Computed values

At the HSE06 level, a nearest-neighbor F_O–Ti_Hf pair in Hf1 O2 (Pca2_1) shows a binding energy E_b (positive means attraction) for Fermi level in the middle of the gap of 0.17 eV and a binding energy E_b (positive means attraction) for neutral defects of 2.46 eV.
According to HSE06, a nearest-neighbor S_O–Cu_i pair in quartz (SiO2) (P3_221) (remark: S_O–Cu_i(+2) is lower with its parts further apart; S_O(+2) may not be converged; the host may rearrange around S_O(+2)) has a binding energy E_b (positive means attraction) for Fermi level at the valence band maximum of -1.15 eV.
According to HSE06, a nearest-neighbor Mg_Zn–Sn_Ga pair in Ga1 In1 O4 Zn1 (P2/m) (ordered alloy structure) has a binding energy E_b (positive means attraction) for Fermi level at the valence band maximum of -0.01 eV, a binding energy E_b (positive means attraction) for Fermi level in the middle of the gap of -0.01 eV, a binding energy E_b (positive means attraction) for Fermi level at the conduction band minimum of -0.01 eV and a binding energy E_b (positive means attraction) for neutral defects of -0.01 eV.
According to HSE06, a nearest-neighbor Ta_Zr–H_i pair in m-ZrO2 has a binding energy E_b (positive means attraction) for Ta_Zr^{1+} + H_i^{1+} ⇌ (Ta_Zr–H_i)^{2+} of -0.11 eV, a binding energy E_b (positive means attraction) for Ta_Zr^{1+} + H_i^{1-} ⇌ (Ta_Zr–H_i)^{0} of 0.46 eV and a binding energy E_b (positive means attraction) for Ta_Zr^{0} + H_i^{1-} ⇌ (Ta_Zr–H_i)^{1-} of 0.13 eV.
At the HSE06 level, a nearest-neighbor C_Ga–Cd_Ga pair in Ga1 N1 shows a binding energy E_b (positive means attraction) for Fermi level at the valence band maximum of 1.32 eV, a binding energy E_b (positive means attraction) for Fermi level in the middle of the gap of 1.01 eV, a binding energy E_b (positive means attraction) for Fermi level at the conduction band minimum of 1.01 eV and a binding energy E_b (positive means attraction) for neutral defects of 3.74 eV.
At the HSE06 level, Ga on Si's site next to Si on C's site in 4H-SiC (P63mc) (remark: Ga_Si–Si_C(+5) can rearrange into a lower defect; Ga_Si–Si_C(+5) may not be converged; Ga_Si–Si_C can rearrange into a lower defect) shows a binding energy E_b (positive means attraction) for Fermi level at the valence band maximum of 1.43 eV.